| formula | space group | functional | unit cell volume [Å³] | number of atoms in the cell | volume per atom [Å³] |
|---|---|---|---|---|---|
| ordered Sn0.25Si0.75 | P3m1 | revPBE | 97.02 | 4 | 24.26 |